Simulation summary

DFT-PBEsol gives Hf2Nb2TaC5 (space group #160) a cell volume V (hexagonal axes) of 343.2 Å³, a number of formula units Z of 3 and a volume per atom of 11.44 Å³. DFT-PBEsol predicts that MgCdZnS3 (space group #186) has a cell volume of 265.1 Å³, a number of atoms in the cell of 12 and a volume per atom of 22.09 Å³. DFT-PBE predicts that O3-sodium cobalt oxide has a cell volume V (hexagonal axes, 12 atoms) of 116.2 Å³ and a volume per atom of 9.684 Å³. r²SCAN+U gives BaLaCoMnO6 (space group #2) a volume of the unit cell of 244.6 Å³ and a number of formula units Z of 2. rev-vdW-DF2 gives NbMo3Se7Te (space group #156) a unit cell volume of 256.1 Å³ and a number of atoms in the cell of 12. DFT-r2SCAN predicts that Rh3CdInPb (space group P3m1) has a unit cell volume (Z = 1) of 101.8 Å³. rev-vdW-DF2 predicts that CuSnS3 (space group #11) has a conventional cell volume of 224.5 Å³ and a number of atoms in the cell of 10. DFT-PBE predicts that simple cubic Bi (space group Pm-3m) has a unit-cell volume (1 atom) of 35.13 Å³. DFT-r2SCAN gives ZrWGe (space group #139) a unit cell volume (12 atoms) of 214.0 Å³. DFT-r2SCAN predicts that NaLiMn2F6 (space group Pc) has a cell volume V of 240.4 Å³ and a number of formula units Z of 2. MACE-MPA-0 (machine-learned potential) gives B2 IrAl a conventional cell volume of 27.26 Å³ and a number of formula units Z of 1. DFT-r2SCAN gives Pb2SeS (space group #12) a unit cell volume of 448.5 Å³ and a number of atoms in the cell of 16.